Simulation summary

SnSiC in P-3m1
functional: SOGGA
cell volume per atom: 17.5 Å³/atom

Fe3NiAl4 in P4/mmm, (100) surface, ending in half a plane of Al over Fe3Ni
functional: DFT-r2SCAN
tensile surface stress τ averaged over in-plane directions: 1.3 N/m

BN in F-43m, B vacancy
functional: PBE0
charge-state transition level (+/0) referenced to the VBM: 0.63 eV
charge-state transition level (0/−) referenced to the VBM: 2.62 eV
charge-state transition level (−/2−) referenced to the VBM: 3.23 eV

Ag2SiSe3 in Cmc21
functional: HSE06 + SOC
900 K thermoelectric power (TEP) without doping: -532 μV/K

Sr$_2$AgSn$_2$ in C2/m
functional: DFT-r2SCAN
volume-specific absorption cross-section σ$_{abs}$/V of a small sphere in H₂O (400–700 nm): 14 μm²/μm³
volume-specific absorption cross-section σ$_{abs}$/V of a small sphere in H₂O (700–1350 nm): 5.4 μm²/μm³

MgAuIn in P$\bar{6}$2m
functional: DFT-r2SCAN
width of the photon-energy range with hyperbolic dispersion: 0.00 eV
mean imaginary dielectric constant ε₂ due to interband transitions at wavelengths of 800 to 2500 nm: 53

LaNiAl$_3$ in I4mm
functional: DFT-r2SCAN
ΔE$_f$: -0.57 eV atom⁻¹

RhPtAu$_2$ in P4mm
functional: DFT-r2SCAN
d ln μ/d ln V of the magnetic moment μ: 1.83
bulk modulus B: 190 GPa

EuI$_2$ in Pnma
functional: DFT-HSE06
computed minimum direct band gap: 3.26 eV
computed band gap with SOC: 3.02 eV

SrPdSb in Pnma
functional: DFT-PBEsol
ΔE$_f$: -0.92 eV atom⁻¹

Co$_2$Si in Fm$\bar{3}$m
functional: MACE-MPA-0 (machine-learned potential)
ΔE$_f$: -0.22 eV atom⁻¹
lab value: Co2Si (Co2Si type, orthorhombic, Pnma): formation enthalpy = -27.6 kcal/mol

CsMnSe$_2$ in C2/c
functional: r2SCAN+rVV10
ρ: 4.46 g/cm3
formation energy with respect to competing phases: 63 meV per atom
crystal binding energy relative to isolated atoms: 3.49 eV atom⁻¹

Na$_2$BeSe$_2$ in Ibam, at a temperature of 300 K
functional: DFT-r2SCAN
intragranular κ$_{lat}$ along the a axis (grain size 100 nm): 1.3 W/m-K
grain-interior phonon thermal conductivity parallel to b at 100 nm grain size: 1.0 W/m-K
κ$_L$ along c in a single 100 nm grain: 2.1 W/m-K

CaMnOSe in Pnma
functional: DFT-r2SCAN
principal component of the electric field gradient at the calcium site: -3.49 ×10²¹ V/m²
asymmetry parameter η of the Ca EFG tensor: 0.45
Ca quadrupolar coupling constant C$_Q$ (absolute value): 3.45 MHz
position of the highest-frequency peak in the calcium NQR spectrum: 0.723 MHz
principal component of the electric field gradient at the manganese site: -8.99 ×10²¹ V/m²
asymmetry parameter η of the Mn EFG tensor: 0.40

PtRhS4 in C2/m
functional: r2SCAN+rVV10
volume-specific absorption cross-section σ$_{abs}$/V of a small sphere in H₂O (400–700 nm): 11 μm²/μm³
volume-specific absorption cross-section σ$_{abs}$/V of a small sphere in H₂O (700–1350 nm): 6.8 μm²/μm³

InIrO$_4$ in P2/c
functional: DFT-r2SCAN
ΔE$_f$: -1.17 eV atom⁻¹